First-principles data

crystal; symmetry; method; result
Pb3PdO4; I4/mmm; MACE-MPA-0 (machine-learned potential); "conventional cell volume 268.8 Å³; number of atoms in the cell 16"
β-W-type Nb3In; -; PET-OMAD-S (machine-learned potential); "cell volume 145.8 Å³; number of formula units Z 2"
wurtz-stannite copper zinc silicon sulfide; -; HSE06 hybrid DFT; cell volume V (16 atoms) 292.4 Å³
orthorhombic TiNiSi; Pnma; DFT (PBEsol); "cell volume 153.6 Å³; number of atoms in the cell 12"
Mn2 P1 S6; #162; r2SCAN+rVV10; volume of the conventional unit cell (9 atoms) 162.0 Å³
Mo11 V1; #71; DFT (PBEsol); "conventional cell volume 363.0 Å³; number of atoms in the cell 24"
Au5 Cu3; #123; DFT-LDA; cell volume V (8 atoms) 115.6 Å³
Ir2 Sc4 Si1; #166; r2SCAN meta-GGA; "cell volume V (hexagonal axes) 394.6 Å³; number of formula units Z 3"